DFT results

| Formula | Space group | Functional | Entropy of lattice vibrations at 50 K [J/(mol K)] | Entropy of lattice vibrations at 100 K [J/(mol K)] | Entropy of lattice vibrations at 200 K [J/(mol K)] | Entropy of lattice vibrations at 298 K [J/(mol K)] | Entropy of lattice vibrations at 600 K [J/(mol K)] | Entropy of lattice vibrations at 1000 K [J/(mol K)] |
|---|---|---|---|---|---|---|---|---|
| SrNi2V2O8 | I41cd | r²SCAN+U | 16 | 62 | 166 | 255 | 446 | 602 |